Q: What does r²SCAN+rVV10 give for C7H7ClN2 (Cc)?
A: The effective mass of electrons is 2.30 m0.

Q: What does r²SCAN give for Ag$_2$PO$_4$ (No. 2)?
A: The effective mass of electrons is 3.00 m0.

Task: estimate the LDA result for Al2SbAs (P-4m2) (1 + 1 superlattice).
Answer: effective mass of electrons 0.13 m0

Q: What does mBEEF give for SrSiTaVO$_8$ (No. 143)?
A: The effective mass of electrons is 4.56 m0.

Q: What does r²SCAN+U+rVV10 give for TlBiMnBr$_6$ (No. 163)?
A: The effective mass of electrons is 1.00 m0.

Q: What does r²SCAN+rVV10 give for BaSc2Te4 (Cmcm)?
A: The effective mass of electrons is 0.50 m0.

Task: estimate the r²SCAN result for Na$_5$NdW$_4$O$_{16}$ (No. 88).
Answer: effective mass of electrons 7.80 m0

Task: estimate the r²SCAN+rVV10 result for GdSbTe$_3$ (No. 160).
Answer: effective mass of electrons 0.66 m0

Q: What does r²SCAN give for Na4ScSbO6 (C2)?
A: The effective mass of electrons is 0.50 m0.

Q: What does GGA-PBEsol give for Sr$_3$MgFe$_2$O$_9$ (No. 164) (-4.5% biaxial strain parallel to (0001)) (remark: doubtful)?
A: The effective mass of electrons is 1.85 m0.

Task: estimate the r²SCAN result for Cd$_4$S$_2$SeTe (No. 115).
Answer: effective mass of electrons 0.11 m0

Task: estimate the rev-vdW-DF2 result for Sc2ZnGeO5 (P3m1).
Answer: effective mass of electrons 0.51 m0

Task: estimate the r²SCAN+rVV10 result for C$_8$H$_3$BrO$_4$Zn (No. 14).
Answer: effective mass of electrons 7.50 m0

Task: estimate the r²SCAN+U result for CrMoO$_4$ (No. 109).
Answer: effective mass of electrons 2.10 m0

Q: What does r²SCAN+rVV10 give for Cs2RbK3Br6 (C2/m)?
A: The effective mass of electrons is 0.39 m0.

Task: estimate the LAK result for Ti$_3$FeO$_6$ (No. 36) (remark: doubtful: the gap is so narrow that the bands may be inverted).
Answer: effective mass of electrons 4.86 m0